* ordered Mo₀.₅W₀.₅Ir₃Ge₄ [R3, No. 146]: DFT (PBEsol) E_form -0.14 eV per atom
* Fe₆Ir₅Rh [Cmmm, No. 65]: DFT (r2SCAN) E_form -0.20 eV per atom
* Y5Zn [C2/m]: DFT (r2SCAN) E_form -0.08 eV per atom
* Ag₂₃F₄₈InKNi₇ [P1, No. 1]: r2SCAN+U E_form -1.64 eV per atom
* Co₂Ge₃Sc₃ [Cmcm, No. 63]: r2SCAN+rVV10 E_form -0.74 eV per atom
* Pd₂Sn₂Y [I4/mmm, No. 139]: DFT (r2SCAN) E_form -0.70 eV per atom
* AgMn₂S₄ [P2/m, No. 10]: DFT (r2SCAN) E_form -0.68 eV per atom
* AgInRhY [F-43m, No. 216]: DFT (r2SCAN) E_form -0.52 eV per atom
* AlInSi₂Sr₃ [Imm2, No. 44]: DFT (r2SCAN) E_form -0.50 eV per atom
* La₈O₂₁Pd₄ [P6₃cm, No. 185]: DFT (r2SCAN) E_form -2.47 eV per atom
* Au₃FrK₂Sb₂ [R-3m, No. 166]: r2SCAN+rVV10 E_form -0.52 eV per atom
* CrGaMnV [F-43m, No. 216]: DFT (r2SCAN) E_form -0.22 eV per atom